First-principles data

r2SCAN run on tetragonal calcium ruthenium phosphide CaRu2P2 (I4/mmm) finished: per cent change in a-axis length for a unit-cell volume change of 1 per cent = 0.11, percentage change in lattice constant c for a volume change of 1% = 0.78
r²SCAN+rVV10 shifted to the HSE06 gap run on monoclinic BiCa4AsBr2 (P2/m) finished: theoretical optical absorption onset relative to Eg = 0.14 eV, E_onset (direct absorption, α = 10/μm) = 2.39 eV, optical absorption coefficient for vertical transitions at a wavelength of 589 nm = 4.3 per μm, ideal solar cell efficiency for a 0.5 μm thick absorber with direct absorption only = 27.4 %